Simulation summary

We ran r2SCAN+U on LiCuPtO$_{4}$ (Imma) and found that its cell volume V (Z = 4) is 307.4 Å³. We ran MACE-MPA-0 (machine-learned potential) on CoFe (R-3m) and found that its cell volume V (hexagonal axes, 6 atoms) is 69.49 Å³ and its volume per atom is 11.58 Å³. When LiCuO2 (P21/m) is calculated with r2SCAN+U+rVV10, the cell volume V (16 atoms) is 149.9 Å³ and the volume per atom is 9.370 Å³. We ran PBEsol on Cd$_{2}$AsCl (P3m1) and found that its cell volume V (Z = 1) is 115.4 Å³ and its volume per atom is 28.84 Å³. We ran r2SCAN on Ti$_{2}$RuNi$_{2}$Al$_{5}$ (P4/mmm) and found that its cell volume V is 138.7 Å³ and its number of formula units Z is 1. We ran r2SCAN on Nb$_{3}$V$_{3}$Rh$_{2}$ (Pmm2) and found that its cell volume V (8 atoms) is 122.4 Å³. When Tm$_{4}$LaFe$_{10}$Si$_{10}$ (I4/mmm) is calculated with PBE, the cell volume V is 749.0 Å³ and the number of formula units Z is 2. We ran HSE06 on CsCuF$_{3}$ (I4/mcm) and found that its cell volume V (20 atoms) is 348.2 Å³ and its volume per atom is 17.41 Å³. We ran r2SCAN on Hf3Ru3Ge2Sb (P-62m) and found that its cell volume V (Z = 1) is 153.7 Å³. We ran MACE-MPA-0 (machine-learned potential) on BiTiO$_{3}$ (R3m) and found that its cell volume V (hexagonal axes, 15 atoms) is 196.8 Å³. We ran SevenNet-0 (machine-learned potential) on LaY$_{3}$Hf$_{4}$O$_{14}$ (R$\bar{3}$m) and found that its cell volume V (hexagonal axes, Z = 3) is 892.8 Å³ and its volume per atom is 13.53 Å³. When Pb$_{5}$C$_{4}$Ge (I$\bar{4}$) is calculated with PET-MAD-S 1.6 (machine-learned potential), the cell volume V is 422.2 Å³ and the number of atoms in the cell is 20.